## TaB3 (space group R-3m)
PBEsol results
DOS within ~0.2 eV of EF: 0.081 states/eV per atom

## W2VHf (space group F-43m), keeping the NbVW2 lattice
HSEsol results
DOS within ~0.2 eV of EF: 0.921 states/eV per atom
avg. Fermi velocity vF: 6.133 10⁵ m/s

## PtPdRhZr (space group Pmmm)
WC results
DOS within ~0.2 eV of EF: 0.764 states/eV per atom
avg. Fermi velocity vF: 3.315 10⁵ m/s

## Zn3Rh2Y (space group P6/mmm)
r2SCAN results
DOS within ~0.2 eV of EF: 0.522 states/eV per atom

## In4Ag5Ni (space group C2/m), +2.4% biaxial strain parallel to (001), zero out-of-plane strain
optB88-vdW results
DOS within ~0.2 eV of EF: 0.451 states/eV per atom

## SrMnCdP (space group P4/nmm), on the lattice of SrMnZnP
HSE06 results
DOS within ~0.2 eV of EF: 0.337 states/eV per atom
spin polarisation near the Fermi level: -40.47 %
largest on-site spin moment: 4.309 μ_B

## Sn2Ru2LaY (space group P4mm)
r²SCAN+SOC results
DOS within ~0.2 eV of EF: 0.655 states/eV per atom

## ordered Sr0.5Ca0.5AgAuSi2 (space group C222)
PBEsol results
DOS within ~0.2 eV of EF: 0.280 states/eV per atom
Voigt–Reuss–Hill shear modulus: 45.45 GPa
Hill-averaged Young's modulus: 117.7 GPa
isotropic Poisson ratio (VRH): 0.295
longitudinal acoustic velocity (polycrystalline average): 4.582 km s⁻¹
polycrystalline transverse sound velocity: 2.470 km s⁻¹

## CuFe3O (space group Pm-3m)
BEEF-vdW results
DOS within ~0.2 eV of EF: 0.787 states/eV per atom
spin polarisation near the Fermi level: -78.65 %
Voigt–Reuss–Hill shear modulus: 67.43 GPa
Hill-averaged Young's modulus: 176.4 GPa
elastic stiffness coefficient c11: 284.3 GPa
elastic stiffness coefficient c12: 88.17 GPa

## ordered Al0.5Ga0.5Te (space group P4/nmm), biaxially strained by -1.5% in the (001) plane
AM05 results
remark: doubtful: the k-mesh, or the interpolation on it, may be too coarse
DOS within ~0.2 eV of EF: 0.435 states/eV per atom

## WC-type ruthenium monoboride, biaxially strained by +2.4% in the (11-20) plane
WC results
DOS within ~0.2 eV of EF: 0.287 states/eV per atom
avg. Fermi velocity vF: 6.357 10⁵ m/s

## Cu3AsTe4 (space group P-43m), under an applied pressure of 0.5 GPa
mBEEF results
DOS within ~0.2 eV of EF: 0.410 states/eV per atom